Simulation summary

## Pd₄Cu₃In in I4/mmm, tetragonal
r2SCAN meta-GGA results
plasma frequency: 5.55 eV
Fermi velocity v_F (rms): 8.16 ×10⁵ m/s
λ × ρ_0: 13.8 ×10⁻¹⁶ Ω m²
ω_p,min: 5.28 eV
largest principal plasma frequency: 6.06 eV
product of bulk resistivity and mean free path (ρ_0λ) along the optimal axis: 11.7 ×10⁻¹⁶ Ω m²

## Cs₂VIBr₅ in I4mm, tetragonal
r2SCAN+U+rVV10 results
volume: 34.4 A^3/atom

## Ba2Ir2Sn2N in C2/m
r2SCAN meta-GGA results
C46: 4.4 GPa

## NaAgCdF₄ in Imma, orthorhombic
HSE06 hybrid DFT results
calculated band-gap energy: 3.57 eV